r2SCAN gives tetragonal CaTiN2 (P4/nmm, #129) a Frohlich coupling strength for holes of 1.19, a hole polaron binding energy of 79 meV, a hole polaron effective mass of 0.74 m0 and an average ħω_LO of 66 meV.

r²SCAN+rVV10 predicts that a (101)-oriented orthorhombic InS surface (Pnnm, #58) has a surface IP of 5.46 eV.

r2SCAN predicts that Ca6PtAg (Amm2) has a real permittivity ε′ at 633 nm of -9.2 and an optical dielectric constant (imaginary part, 633 nm) of 6.6.

HSE06 predicts that tetragonal Y3Au2Ga (P4/mmm, #123) has a lowest zone-center optical phonon frequency (negative if imaginary) of 48.04 1/cm.

PBEsol gives tetragonal RhCuAl4 (P4/mcc, #124) a K_0 of 108 GPa.

r2SCAN gives Y6SbP4 (Cmcm) a ρ of 4.72 g cm⁻³, an E_compound − E_competing phases of -3 meV atom⁻¹, a cohesive energy E_c of 5.37 eV atom⁻¹ and a density of states at the Fermi energy of 0.38 per eV per atom.

BLYP gives a (001)-oriented orthorhombic antiperovskite Sr3SiO surface (t_film = 14.1 Å) a conduction band minimum below the vacuum level of 1.61 eV.

PET-OMAD-S (machine-learned potential) predicts that trigonal InGa3PSb3 (P3m1, #156) has a ΔH_f of -0.09 eV atom⁻¹.

r2SCAN predicts that tetragonal Au5GaSn (P4/mmm, #123) has a small-sphere absorption in water over the 400–700 nm range of 21 μm²/μm³ and a small-sphere absorption in water over the 700–1350 nm range of 1.9 μm²/μm³.

r2SCAN gives tetragonal U2Ni2In (P4/mbm, #127) a Ni-site V_zz of 5.90 ×10²¹ V/m², an electric field gradient asymmetry η at the nickel nucleus of 0.16, an abs(C_Q) for Ni of 23.1 MHz, a frequency of the uppermost Ni NQR line of 11.6 MHz, an In-site V_zz of 5.46 ×10²¹ V/m² and an electric field gradient asymmetry η at the indium nucleus of 0.00.

r2SCAN gives orthorhombic VNiPt4 (Cmmm, #65) a Curie point T_c of 147 K, a molecular-field ordering temperature of 167 K, a Curie–Weiss temperature of 167 K and an energy span of the magnon dispersion of 137 meV.

r2SCAN gives tetragonal VRhPdCu (P4mm, #99) an orbital-resolved DOS at E_F for V 3d (eV⁻¹ per V atom) of 0.75, an orbital-resolved DOS at E_F for Rh 4d (eV⁻¹ per Rh atom) of 0.20, an orbital-resolved DOS at E_F for Pd 4d (eV⁻¹ per Pd atom) of 0.15 and an orbital-resolved DOS at E_F for Cu 3d (eV⁻¹ per Cu atom) of 0.053.

r²SCAN and r²SCAN+rVV10 gives monoclinic Mg2HgSe3 (Cc, #9) (remark: signs depend on the cell's orientation) a 33 component of the linear electro-optic tensor r of 8.20 pm/V, a 21 component of the linear electro-optic tensor r of 4.76 pm/V, a 62 component of the linear electro-optic tensor r of 3.96 pm/V, a 23 component of the linear electro-optic tensor r of -3.67 pm/V, a 11 component of the linear electro-optic tensor r of -3.42 pm/V and a 51 component of the linear electro-optic tensor r of -3.08 pm/V.

r2SCAN gives VCrGe2 (P21) an atomic volume of 14.6 Å^3/atom.

GW (G0W0@r²SCAN) gives rhombohedral LiErSe2 (R-3m, #166) (remark: 4f levels left out) a theoretical electronic band gap of 3.22 eV.

r²SCAN+U+rVV10 shifted to the HSE06 gap gives Na2LiVBr6 (R3) a refractive index at 589 nm (E ⊥ c) of 1.98 and a c-axis refractive index at 589 nm of 2.01.

r2SCAN gives YbRhB4 (Pbam) a mean atoms-in-molecules (AIM) charge on Yb of 1.55 e, a mean atoms-in-molecules (AIM) charge on Rh of -0.10 e and a mean atoms-in-molecules (AIM) charge on B of -0.36 e.

r2SCAN predicts that AuSn on a ZnO(000-1) substrate has an interfacial energy per unit area (γ_int) of 0.93 J/m^2.

r²SCAN+rVV10 gives a-Hf0.74Ti0.14La0.12O1.94 (remark: a learned potential made the glass) a harmonic specific heat at 100 K of 0.127 J g⁻¹ K⁻¹, a harmonic specific heat at 150 K of 0.189 J g⁻¹ K⁻¹, a harmonic specific heat at 200 K of 0.238 J g⁻¹ K⁻¹, a harmonic specific heat at 250 K of 0.274 J g⁻¹ K⁻¹, a harmonic specific heat at 300 K of 0.300 J g⁻¹ K⁻¹ and a harmonic specific heat at 400 K of 0.334 J g⁻¹ K⁻¹.

r2SCAN predicts that rhombohedral ScMg9N2 (R3m, #160) has a K_0 of 56 GPa.

LAK gives tetragonal Si7C (P-4m2, #115) (-2.4% biaxial (110) strain at constant perpendicular cell length) (remark: doubtful: so small a gap may close between the k-points) a theoretical electronic band gap of 0.05 eV.

r2SCAN predicts that tetragonal MgPt5Ge (P4/mmm, #123) has an abs(C_Q) for Ge of 6.13 MHz and a frequency of the uppermost Ge NQR line of 1.02 MHz.

r2SCAN predicts that Nb4FeSi (P4/mcc) has a K_0 of 187 GPa.

PBEsol+DMFT at 600 K with a fixed double counting, paramagnetic gives monoclinic Co3Se4 (C2/m, #12) (double counting: fixed, bands: pbesol, kelvin: 600) a DMFT-calculated electronic gap of the paramagnet of 0.0 eV, a correlation-induced mass enhancement calculated with DMFT of 1.89, a Sommerfeld coefficient γ per formula unit from DMFT of 23.4 mJ/(mol K²), a maximum single-axis long-lived local moment of the paramagnetic phase from DMFT of 0.85 μB and a largest single-axis instantaneous local moment from dynamical mean-field theory of 1.59 μB.

HSE06 predicts that orthorhombic FrLi2P (Pmmn, #59) has a theoretical smallest valence-to-conduction band separation at the same k-point of 1.17 eV, a theoretical band gap with SOC of 1.17 eV and a theoretical lowest direct energy gap with spin–orbit effects of 1.17 eV.

r2SCAN gives Ru2GeSi (P4/mmm) a spectral reflectance R(λ) at 450 nm of 48 %, a spectral reflectance R(λ) at 550 nm of 42 %, a spectral reflectance R(λ) at 633 nm of 41 % and a spectral reflectance R(λ) at 650 nm of 41 %.

HSE06 predicts that the F(O)–H(i) center in sinoite (Si2N2O) (remark: the host may rearrange around F_O–H_i(0)) has a charge-state transition level (2+/0) referenced to the VBM of 1.93 eV, a charge-state transition level (2+/0) under the CBM of 4.68 eV, a charge-state transition level (0/2-) referenced to the VBM of 5.23 eV and a charge-state transition level (0/2-) under the CBM of 1.38 eV.

r²SCAN+SOC gives holes in AgZn3InS5 (P1) a highest power factor normalised by the relaxation time at 300 K of 6.9 ×10¹⁰ W/(m K² s), a highest power factor normalised by the relaxation time at 600 K of 17 ×10¹⁰ W/(m K² s) and a highest power factor normalised by the relaxation time at 900 K of 22 ×10¹⁰ W/(m K² s).

PBE0 predicts that the V(Sc)–H(i) center in cubic Sc2O3 (Ia-3, #206) has a binding energy for V(Sc)′ + H(i)^• ⇌ (V(Sc)–H(i))^× (isolated defects minus complex) of 1.68 eV, a binding energy for V(Sc)′′′ + H(i)^• ⇌ (V(Sc)–H(i))′′ (isolated defects minus complex) of 2.00 eV and a binding energy for V(Sc)′′′ + H(i)′ ⇌ (V(Sc)–H(i))′′′′ (isolated defects minus complex) of -0.74 eV.

PBEsol gives Sc2Hf3N4 (P-3m1) an elastic tensor component C33 of 405.0 GPa, an elastic tensor component C44 of 88.09 GPa, a ν_H of 0.264, a polycrystalline longitudinal elastic wave velocity v_l of 6.053 km s⁻¹, a transverse elastic wave velocity in the polycrystal of 3.427 km s⁻¹ and a θ_D^el of 488.6 K.

r2SCAN gives orthorhombic LaAlS3 (Pna21, #33) a r2SCAN band gap without spin-orbit coupling of 2.85 eV.

r²SCAN+rVV10 with HSE06 band edges gives the Y2C3(100)/CaSe(100) interface (remark: this method failed a lab check: a barrier's change between two metals on one substrate) an electron injection barrier of 1.20 eV and a hole injection barrier of 1.65 eV.